[DFT (r2SCAN)] ordered Mg2.5Zn0.5In (space group I4/mmm): reflectivity (450 nm) = 87 %, reflectivity (550 nm) = 88 %, reflectivity (633 nm) = 88 %, reflectivity (650 nm) = 88 %